DFT results

## CaCoPH in R-3m
HSE results
unit cell volume (hexagonal axes): 342.8 Å³
number of atoms in the cell: 24

## Ti3Nb2Zn in Cmmm
GGA-PBEsol results
unit cell volume: 194.1 Å³
number of formula units Z: 2
volume per atom: 16.18 Å³

## Ti2SeS3 in Cm
r2SCAN+rVV10 results
unit cell volume: 721.4 Å³
number of atoms in the cell: 36

## titanium orthosilicate in F-43m
MS2 results
unit cell volume (24 atoms): 499.1 Å³